{"compound": "TlLaCd2S4", "space_group": "R-3m", "method": "r²SCAN+rVV10", "unit cell volume (hexagonal axes, 24 atoms) [Å³]": 650.2, "volume per atom [Å³]": 27.09}
{"compound": "Al3InN2As2", "space_group": "P3m1", "method": "r2SCAN", "conventional cell volume [Å³]": 139.2, "number of formula units Z": 1}
{"compound": "Ga2STe2", "space_group": "I41md", "method": "MS-PBEl", "volume of the conventional unit cell [Å³]": 702.2, "number of formula units Z": 4}
{"compound": "ordered Sn1.5Ge0.5O3", "space_group": "R3", "method": "rev-vdW-DF2", "volume of the conventional unit cell (hexagonal axes, 30 atoms) [Å³]": 493.6, "volume per atom [Å³]": 16.45}